KGdTe2 in R-3m, +1.6% uniaxial strain along [0001] by DFT-r2SCAN => lowest optical phonon frequency at Γ (imaginary shown as negative) 84.54 cm⁻¹
CuIr₂Ta in P4/mmm, tetragonal by SevenNet-l3i5 (machine-learned potential) => lowest optical phonon frequency at Γ (imaginary shown as negative) 87.25 cm⁻¹
AlZn₃Sr in I4mm, tetragonal by DFT-HSE06 => lowest optical phonon frequency at Γ (imaginary shown as negative) 71.01 cm⁻¹
Hf2NbRh6Zn3 in Immm, -1.5% uniaxial strain along [010] by MACE-MPA-0 (machine-learned potential) => lowest optical phonon frequency at Γ (imaginary shown as negative) 53.59 cm⁻¹
ZnPbGeO4 in Pmc21 by DFT-PBEsol => lowest optical phonon frequency at Γ (imaginary shown as negative) 54.00 cm⁻¹
AgZn2GaTe4 in I-42m by DFT-PBEsol => lowest optical phonon frequency at Γ (imaginary shown as negative) 41.87 cm⁻¹
HgGa7 in Fm-3m by DFT-HSE06 => lowest optical phonon frequency at Γ (imaginary shown as negative) 12.85 cm⁻¹
HgK₂SiSSe₃ in Cm, monoclinic by DFT-HSE06 => lowest optical phonon frequency at Γ (imaginary shown as negative) 38.01 cm⁻¹
TiSi₂C₃ in Imm2, orthorhombic by DFT-r2SCAN => lowest optical phonon frequency at Γ (imaginary shown as negative) 227.3 cm⁻¹
SrIrCuZn in R3m, -1% uniaxial strain along [1-100] by DFT-HSE06 => lowest optical phonon frequency at Γ (imaginary shown as negative) 65.82 cm⁻¹
AuAg₃TeSe in R3, rhombohedral, -1.6% biaxial strain in the (0001) plane by PET-MAD-S 1.6 (machine-learned potential) => lowest optical phonon frequency at Γ (imaginary shown as negative) 47.46 cm⁻¹
Ni6Zn2C in Fm-3m by DFT-PBEsol => lowest optical phonon frequency at Γ (imaginary shown as negative) 128.1 cm⁻¹
C₂₂H₁₄N₂ in P2₁/c, monoclinic, at 3 GPa by rVV10 => lowest optical phonon frequency at Γ (imaginary shown as negative) 52.12 cm⁻¹
Ga3Al4P6Bi in R3m by DFT-PBEsol => lowest optical phonon frequency at Γ (imaginary shown as negative) 24.47 cm⁻¹
InMn in P6/mmm, hexagonal by DFT-r2SCAN => lowest optical phonon frequency at Γ (imaginary shown as negative) 53.85 cm⁻¹
CoAuCu4Sn6 in C2/m by DFT-PBEsol => lowest optical phonon frequency at Γ (imaginary shown as negative) 55.72 cm⁻¹
Y₃Sc₄N₇ in Immm, orthorhombic by DFT-PBEsol => lowest optical phonon frequency at Γ (imaginary shown as negative) 111.4 cm⁻¹
Al₃Au₂Sr in P6/mmm, hexagonal by DFT-PBEsol => lowest optical phonon frequency at Γ (imaginary shown as negative) 82.20 cm⁻¹, ab-plane electron-phonon resistivity at 300 K 15.17 μΩ cm, phonon-limited resistivity along the c axis at 300 K 9.356 μΩ cm, electron-phonon coupling strength λ 0.440, 300 K electron mean free path 11.81 nm
In5P2As3 in Cm, at 6 GPa by DFT-r2SCAN => lowest optical phonon frequency at Γ (imaginary shown as negative) 44.44 cm⁻¹
B2 PdCu in Pm-3m, -1% biaxial strain in the (111) plane by DFT-PBEsol => lowest optical phonon frequency at Γ (imaginary shown as negative) 218.0 cm⁻¹
CuGdO₂ in P6₃/mmc, hexagonal, -3% biaxial strain in the (0001) plane by DFT-PBEsol => lowest optical phonon frequency at Γ (imaginary shown as negative) 28.60 cm⁻¹
Pb2SeTe in Pmm2, +2.4% uniaxial strain along [010] by optB88-vdW => lowest optical phonon frequency at Γ (imaginary shown as negative) -50.25 cm⁻¹
Na₃HF₂ in Immm, orthorhombic by DFT-PBEsol => lowest optical phonon frequency at Γ (imaginary shown as negative) 153.3 cm⁻¹, one-third of the trace of the high-frequency dielectric tensor 2.221, directionally averaged long-wavelength refractive index 1.490
Na₂H₁₁PO₈ in Pmn2₁, orthorhombic, +3% uniaxial strain along [100] by rVV10 => lowest optical phonon frequency at Γ (imaginary shown as negative) 56.48 cm⁻¹
MoTi₃Si₂ in Cmmm, orthorhombic by DFT-PBEsol => lowest optical phonon frequency at Γ (imaginary shown as negative) 163.2 cm⁻¹
N₂O in Pnma, orthorhombic, at 1 GPa by r²SCAN+D3(BJ) => lowest optical phonon frequency at Γ (imaginary shown as negative) 32.55 cm⁻¹
CdSr₂O₃ in Imm2, orthorhombic, +1.6% biaxial strain in the (001) plane by DFT-PBEsol => lowest optical phonon frequency at Γ (imaginary shown as negative) 15.43 cm⁻¹
BN in Fmm2, orthorhombic by rVV10 => lowest optical phonon frequency at Γ (imaginary shown as negative) 751.7 cm⁻¹
SnMnNa₂I₆ in R3, rhombohedral by DFT-r2SCAN => lowest optical phonon frequency at Γ (imaginary shown as negative) 39.04 cm⁻¹
ZnCoSr₂O₂Se₂ in P3m1, trigonal, -1.5% uniaxial strain along [11-20] by DFT-HSE06 (remark: not the ground state) => lowest optical phonon frequency at Γ (imaginary shown as negative) 52.86 cm⁻¹
ZnRu₄Ti₃ in R3̄m, rhombohedral by DFT-PBEsol => lowest optical phonon frequency at Γ (imaginary shown as negative) 138.3 cm⁻¹
AgICl₆ in Fm3̄m, cubic by DFT (LDA) => lowest optical phonon frequency at Γ (imaginary shown as negative) -52.68 cm⁻¹